First-principles data

Crystal; Symmetry; System; Functional; Result
Al₄Ge₃O₁₂; #12; temperature: 300; Boltzmann equation in r2SCAN; "orientation-averaged phonon thermal conductivity at room temperature from r²SCAN Boltzmann transport calculations 23.23 W m⁻¹ K⁻¹; lattice thermal conductivity along the least conductive direction at room temperature (r2SCAN) 14.3 W m⁻¹ K⁻¹; ratio of largest to smallest principal lattice thermal conductivity at room temperature from the phonon Boltzmann equation at the r²SCAN level 2.57; mean relative spectral width of the phonon modes at room temperature from Boltzmann transport theory at the r²SCAN level 0.84 %; coherence fraction κC/(κP + κC) at room temperature from r2SCAN BTE calculations 2.35 %"
Au₂SbAsTe₂; #14; temperature: 300; Boltzmann equation in r2SCAN+rVV10; "orientation-averaged phonon thermal conductivity at room temperature from r²SCAN Boltzmann transport calculations 2.42 W m⁻¹ K⁻¹; smallest eigenvalue of the κL tensor at room temperature (r2SCAN-BTE) 1.42 W m⁻¹ K⁻¹; ratio of largest to smallest principal lattice thermal conductivity at room temperature from the phonon Boltzmann equation at the r²SCAN level 2.35; mean relative spectral width of the phonon modes at room temperature from Boltzmann transport theory at the r²SCAN level 1.10 %; coherence fraction κC/(κP + κC) at room temperature from r2SCAN BTE calculations 3.64 %"
ZrSn2O6; Pnnm; temperature: 300; Boltzmann equation in r2SCAN; "orientation-averaged phonon thermal conductivity at room temperature from r²SCAN Boltzmann transport calculations 26.86 W m⁻¹ K⁻¹; lattice thermal conductivity along the least conductive direction at room temperature (r2SCAN) 19.5 W m⁻¹ K⁻¹; ratio of largest to smallest principal lattice thermal conductivity at room temperature from the phonon Boltzmann equation at the r²SCAN level 1.92; mean relative spectral width of the phonon modes at room temperature from Boltzmann transport theory at the r²SCAN level 1.11 %; coherence fraction κC/(κP + κC) at room temperature from r2SCAN BTE calculations 3.48 %"
MoSI; #216; temperature: 300; Boltzmann equation in r2SCAN; "orientation-averaged phonon thermal conductivity at room temperature from r²SCAN Boltzmann transport calculations 4.19 W m⁻¹ K⁻¹; smallest eigenvalue of the κL tensor at room temperature (r2SCAN-BTE) 4.19 W m⁻¹ K⁻¹; ratio of largest to smallest principal lattice thermal conductivity at room temperature from the phonon Boltzmann equation at the r²SCAN level 1.00; mean relative spectral width of the phonon modes at room temperature from Boltzmann transport theory at the r²SCAN level 0.73 %; coherence fraction κC/(κP + κC) at room temperature from r2SCAN BTE calculations 2.18 %"
magnesium indium selenide Mg₃In₂Se₆; #166; temperature: 300; Boltzmann equation in r2SCAN+rVV10; "orientation-averaged phonon thermal conductivity at room temperature from r²SCAN Boltzmann transport calculations 3.23 W m⁻¹ K⁻¹; mean relative spectral width of the phonon modes at room temperature from Boltzmann transport theory at the r²SCAN level 3.64 %; coherence fraction κC/(κP + κC) at room temperature from r2SCAN BTE calculations 6.55 %"
potassium yttrium magnesium selenide KYMg₂Se₄; #164; temperature: 300; Boltzmann equation in r2SCAN; "orientation-averaged phonon thermal conductivity at room temperature from r²SCAN Boltzmann transport calculations 6.50 W m⁻¹ K⁻¹; lattice thermal conductivity along the least conductive direction at room temperature (r2SCAN) 2.51 W m⁻¹ K⁻¹; κL,max/κL,min (r2SCAN, 300 K) 3.4; mean phonon Γ/ω (r2SCAN, 300 K) 1.1 %; coherence fraction κC/(κP + κC) at room temperature from r2SCAN BTE calculations 2.00 %"